DFT results

Q: What does GGA-PBE give for Sr2B6O11 [C2]?
A: The mass per unit volume is 3.16 g/cm³, the energy above the convex hull of competing phases is 10 meV atom⁻¹ and the cohesive energy is 6.58 eV/atom.

Task: estimate the r²SCAN result for Lu2Hf5Zr2C [P-3m1].
Answer: mass per unit volume 10.91 g/cm³, cohesive energy 6.08 eV/atom and D(EF) 1.18 per eV per atom

Q: What does GGA-PBE give for Rb4Fe2S5 [P-1]?
A: The mass per unit volume is 2.95 g/cm³, the energy above the convex hull of competing phases is -15 meV atom⁻¹ and the cohesive energy is 3.49 eV/atom.

Q: What does r²SCAN give for Ba2RhGe [Amm2]?
A: The mass per unit volume is 5.90 g/cm³, the cohesive energy is 3.88 eV/atom and the D(EF) is 0.63 per eV per atom.

Q: What does r²SCAN give for Li3MoCl6 [Cm]?
A: The mass per unit volume is 2.67 g/cm³, the energy above the convex hull of competing phases is 47 meV atom⁻¹ and the cohesive energy is 3.49 eV/atom.

Task: estimate the r²SCAN result for Ta6W2Ir [R-3].
Answer: mass per unit volume 17.94 g/cm³, energy above the convex hull of competing phases 93 meV atom⁻¹, cohesive energy 8.06 eV/atom and D(EF) 0.54 per eV per atom

Q: What does r²SCAN give for RbPt3Al4 [P4/mmm]?
A: The mass per unit volume is 7.63 g/cm³, the energy above the convex hull of competing phases is 216 meV atom⁻¹, the cohesive energy is 4.76 eV/atom and the D(EF) is 0.39 per eV per atom.

Q: What does r²SCAN give for Lu2YO3F3 [P-3m1]?
A: The mass per unit volume is 7.95 g/cm³, the energy above the convex hull of competing phases is 14 meV atom⁻¹ and the cohesive energy is 6.82 eV/atom.

Task: estimate the r²SCAN result for ZrTeO4 [P2/c].
Answer: mass per unit volume 5.37 g/cm³, energy above the convex hull of competing phases 184 meV atom⁻¹ and cohesive energy 5.45 eV/atom

Task: estimate the r²SCAN result for TbRh2Ge2 [I4/mmm].
Answer: mass per unit volume 9.72 g/cm³, energy above the convex hull of competing phases -43 meV atom⁻¹ and D(EF) 0.49 per eV per atom

Q: What does r²SCAN give for La5MgPdSi3 [Imm2] (spin polarization neglected)?
A: The mass per unit volume is 5.60 g/cm³, the cohesive energy is 4.62 eV/atom and the D(EF) is 0.683 per eV per atom.

Q: What does r2SCAN+U give for FeNbVO6 [P42nm]?
A: The mass per unit volume is 5.12 g/cm³ and the energy above the convex hull of competing phases is 26 meV atom⁻¹.

Task: estimate the r2SCAN+rVV10 result for LiHgI [Cmcm].
Answer: mass per unit volume 6.79 g/cm³, cohesive energy 2.13 eV/atom and D(EF) 0.07 per eV per atom

Experimentally, HfV2 (Laves C15, Fd-3m) has a density of 9.3 g/cm³.
Task: estimate the r²SCAN result for HfV2 [I41/amd].
Answer: mass per unit volume 9.26 g/cm³, energy above the convex hull of competing phases 29 meV atom⁻¹, cohesive energy 5.21 eV/atom and D(EF) 1.24 per eV per atom

Task: estimate the r²SCAN result for AgIrF7 [Imma].
Answer: mass per unit volume 4.80 g/cm³, cohesive energy 3.34 eV/atom and D(EF) 0.60 per eV per atom

Task: estimate the r2SCAN+rVV10 result for LiBeN [P21/c].
Answer: mass per unit volume 1.99 g/cm³ and cohesive energy 4.46 eV/atom

Q: What does r²SCAN give for La2NBr3 [Ibam]?
A: The mass per unit volume is 5.30 g/cm³ and the cohesive energy is 4.99 eV/atom.

Q: What does GGA-PBE give for YCo2B2 [Fddd]?
A: The mass per unit volume is 6.28 g/cm³, the energy above the convex hull of competing phases is 48 meV atom⁻¹, the cohesive energy is 5.87 eV/atom and the D(EF) is 0.46 per eV per atom.

Task: estimate the r2SCAN+rVV10 result for YPd2Bi [Fm-3m].
Answer: mass per unit volume 10.52 g/cm³, energy above the convex hull of competing phases 95 meV atom⁻¹, cohesive energy 4.72 eV/atom and D(EF) 0.27 per eV per atom

Task: estimate the r²SCAN result for NiIr5Si4 [P3m1].
Answer: mass per unit volume 12.96 g/cm³, energy above the convex hull of competing phases 298 meV atom⁻¹, cohesive energy 6.26 eV/atom and D(EF) 0.52 per eV per atom

Experimentally, BiF3 (cubic, Fm-3m) has a density of 8.3 g/cm³ (298 K). Experimentally, BiF3 (phase not stated) has a cohesive energy of 3.47 eV per atom (heats of formation).
Q: What does r²SCAN give for BiF3 [I-4]?
A: The mass per unit volume is 8.07 g/cm³, the energy above the convex hull of competing phases is 39 meV atom⁻¹ and the cohesive energy is 3.80 eV/atom.

Q: What does r2SCAN+rVV10 give for NaLaOS [P4/nmm]?
A: The mass per unit volume is 4.44 g/cm³, the energy above the convex hull of competing phases is 66 meV atom⁻¹ and the cohesive energy is 5.42 eV/atom.

Q: What does r2SCAN+U give for ZnCoO2 [Pna21]?
A: The mass per unit volume is 5.45 g/cm³ and the energy above the convex hull of competing phases is 5 meV atom⁻¹.

Q: What does r2SCAN+rVV10 give for Na2Tl10O5I2 [C2/m]?
A: The mass per unit volume is 8.21 g/cm³, the energy above the convex hull of competing phases is 48 meV atom⁻¹ and the cohesive energy is 3.06 eV/atom.

Q: What does r2SCAN+rVV10 give for ZrOCl2 [P63/mmc]?
A: The mass per unit volume is 3.97 g/cm³, the energy above the convex hull of competing phases is 90 meV atom⁻¹ and the cohesive energy is 5.55 eV/atom.

Task: estimate the r²SCAN result for PdHfF6 [R-3].
Answer: mass per unit volume 5.44 g/cm³, energy above the convex hull of competing phases 35 meV atom⁻¹ and cohesive energy 5.01 eV/atom

Task: estimate the r²SCAN result for Na2ZnAu2Te3 [P63mc].
Answer: mass per unit volume 6.74 g/cm³, cohesive energy 2.72 eV/atom and D(EF) 0.03 per eV per atom

Task: estimate the GGA-PBEsol result for HgZn2S3 [I-4m2].
Answer: mass per unit volume 5.595 g/cm³, mean nearest-neighbour (NN) spacing 2.363 Å, cell parameter a 3.887 Å, c-axis length 16.79 Å and ⟨dNN⟩ (Hg site, 4-fold coordination) 2.530 Å

Q: What does r2SCAN+U give for Sr5Co2Fe2O11 [C2/m]?
A: The mass per unit volume is 5.24 g/cm³ and the energy above the convex hull of competing phases is 32 meV atom⁻¹.

Q: What does r2SCAN+rVV10 give for NaY3Bi2Te2 [R-3m]?
A: The mass per unit volume is 6.41 g/cm³, the energy above the convex hull of competing phases is 6 meV atom⁻¹, the cohesive energy is 4.39 eV/atom and the D(EF) is 0.04 per eV per atom.

Task: estimate the r²SCAN result for NaMn2O3 [C2/m].
Answer: mass per unit volume 4.75 g/cm³, cohesive energy 4.63 eV/atom and D(EF) 0.112 per eV per atom

Q: What does GGA-PBE give for NaMn2F6 [P-1]?
A: The mass per unit volume is 3.10 g/cm³, the energy above the convex hull of competing phases is 49 meV atom⁻¹ and the cohesive energy is 4.23 eV/atom.